DFT results

compound & symmetry & functional & magnetic hardness parameter & theoretical maximum energy product [kJ/m³] & spin magnetization μ₀M [T] \\
\hline
Ni$_{6}$PtRh$_{2}$ & C2/m & r2SCAN with spin–orbit coupling & 0.94 & 123 & 0.79 \\